DFT results

With r2SCAN meta-GGA, we obtain for a (01-18) slab of Cu3Zr3Te8 in #166 a surface energy of 0.2 J/m².
Calculations on V3Te4 in C2/m with r2SCAN meta-GGA yield a magnetisation of 0.48 T and a spin polarisation at Fermi level of 98 %.